Task: estimate the GGA-PBEsol result for I substituting for Cl in a sheet of SbSeCl (1 in 12) (remark: doubtful).
Answer: ionisation energy 5.8 eV

Q: What does r²SCAN give for Rh2O3(II)-type gallium(III) oxide (uniaxially strained by +1% along [001])?
A: The lowest ω_opt(Γ) (< 0 if imaginary) is 138.6 1/cm.

Q: What does r²SCAN give for hexagonal InTaSe2 (#187)?
A: The ε_1 at 633 nm is 0.97 and the imaginary part of the dielectric function at 633 nm is 9.7.

Task: estimate the r²SCAN result for YGe on SiGe(110).
Answer: interface energy per unit area 0.74 J/m2

Q: What does r2SCAN+SOC give for the trigonal HgGeS(11-20) surface (#156) (t_film = 8.9 Å)?
A: The surface ionisation energy is 5.2 eV.

Q: What does r2SCAN+rVV10 give for orthorhombic SiSF2 (#52)?
A: The hole effective mass along [010] is 1.3 m_e, the a-axis hole mass m_h,a is 1.7 m_e and the m*_h,∥c is 16 m_e.

Task: estimate the r²SCAN result for tetragonal NiPt2Cu (#123).
Answer: imaginary part of the interband dielectric function at 3 eV 12 and imaginary part of the interband dielectric function at 5 eV 4.9

Task: estimate the r²SCAN result for BaTiIrO6 (P312) (at 300 K).
Answer: size of cubic forces relative to harmonic forces in per cent for classical thermal motion 16, % of heat-carrying phonon scattering from 4ph processes 10 and wave-like tunneling share of κ_L in percent 7

Task: estimate the r²SCAN result for WGeAs (C2/m).
Answer: K_0 164 GPa

Task: estimate the HSE06 result for Ta2PdSe7 (C2/m).
Answer: calculated VBM–CBM gap 0.0 eV

Task: estimate the r2SCAN+rVV10 result for monoclinic KMnVTe3 (#11).
Answer: average Bader volume of K 22.1 Å³, average Bader volume of Mn 14.9 Å³, average Bader volume of V 12.7 Å³ and average Bader volume of Te 42.2 Å³

Q: What does r2SCAN with HSE06 band edges give for P_Si in cubic bismuth silicon oxide (Bi12SiO20) (#197)?
A: The E(0/+1) - E_VBM is 3.60 eV and the donor ionization energy (0/+1) is 0.01 eV.

Task: estimate the r2SCAN+rVV10 result for orthorhombic Sr3Te2Se (#71).
Answer: specific heat c_v at 298 K 0.245 kJ/(kg K)

Task: estimate the r2SCAN+U result for triclinic nickel niobate (NiNb2O6) (#2).
Answer: effective valence band density of states (300 K) 5e+20 cm⁻³, splitting between the top valence band and the next same-spin band 0.19 eV and magnitude of the VBM offset between spin channels 0.17 eV

Q: What does r2SCAN+rVV10 give for monoclinic Sr2GeSbAs (#11)?
A: The V_zz at the Ge nucleus is -9.92 ×10²¹ V/m², the EFG asymmetry parameter η at the Ge site is 0.55, the Ge quadrupolar coupling constant C_Q (absolute value) is 47.0 MHz, the maximum germanium nuclear quadrupole resonance (NQR) frequency is 7.64 MHz, the V_zz at the Sb nucleus is -26.2 ×10²¹ V/m² and the EFG asymmetry parameter η at the Sb site is 0.78.

Task: estimate the r²SCAN result for Y3Au2Zn9 (Immm).
Answer: mean atoms-in-molecules (AIM) charge on Y 1.67 e, mean atoms-in-molecules (AIM) charge on Au -1.14 e and mean atoms-in-molecules (AIM) charge on Zn -0.30 e